Simulation summary

Formula, Symmetry, Method, Result
RbK2Ag3Bi2, #166, r2SCAN+rVV10, K quadrupolar coupling magnitude 2.68 MHz; highest nuclear quadrupole resonance frequency of potassium 1.34 MHz; electric field gradient V_zz at Ag -16.4 ×10²¹ V/m²; quadrupole asymmetry parameter for silver 0.21; electric field gradient V_zz at Bi 23.4 ×10²¹ V/m²; quadrupole asymmetry parameter for bismuth 0.00
KMgH3 (110) (Pm-3m) covered by PbTe (110) (Fm-3m), -, r2SCAN+rVV10 with HSE06 band edges, valence band offset of PbTe with respect to KMgH3 1.82 eV
hexagonal P4O10, #161, optB86b-vdW, computed direct band gap 5.56 eV
V5Al, #65, DFT (r2SCAN), C11 254 GPa; C12 72.6 GPa; C13 119 GPa; C22 235 GPa; C23 102 GPa; C33 231 GPa